SrRe2O8 [P-3m1]; r2SCAN+rVV10; electron affinity of the monolayer: 4.24 eV; monolayer thickness excluding van der Waals radii: 7.13 Å; single-layer strain on separation from the parent crystal: -1.0 %; repeat distance per layer in the bulk: 4.84 Å; shortest distance between atoms in adjacent layers: 3.08 Å